When the monoclinic TiGeSi(0 0 1) surface [#15] (4.3 Å thick layer) is calculated with DFT-PBEsol, the average nearest-neighbor distance is 2.504 Å, the height difference between the highest and lowest nuclei in the film is 2.403 Å and the shortest nearest-neighbor distance is 2.405 Å.
When cubic Ga$_3$Ni$_4$Nb [#229] is calculated with DFT-PBE, the ρ is 8.50 g/cm^3, the formation energy with respect to competing phases is 123 meV atom⁻¹, the cohesive energy per atom is 4.49 eV per atom and the electronic density of states at the Fermi level N(E$_F$) is 0.79 per eV per atom.
When hexagonal Al$_3$Sc$_3$Ge$_2$Si [#189] is calculated with isotropic Eliashberg theory in PBEsol, the isotropic Eliashberg T$_c$ is 0.2 K.
We ran DFT (r2SCAN) on CeScN2 [R-3m] and found that its ρ is 6.45 g/cm^3, its cohesive energy per atom is 6.23 eV per atom and its electronic density of states at the Fermi level N(E$_F$) is 0.347 per eV per atom.
We ran hybrid DFT (HSE06) on tetragonal KRbCs$_2$Cl$_4$ [#123] and found that its theoretical E$_g$^dir is 6.52 eV.
We ran r²SCAN+rVV10 on Ca2Bi4O7I2 [Cm] and found that its volume is 20.5 Å^3/atom.
We ran r²SCAN+rVV10 on a 2D sheet of monoclinic Sn$_2$VSSe$_5$ [#8] (2L) and found that its cleavage energy is 0.31 J/m^2.
We ran r²SCAN+U on monoclinic iron(II) phosphate [#14] and found that its formation energy is -2.12 eV per atom.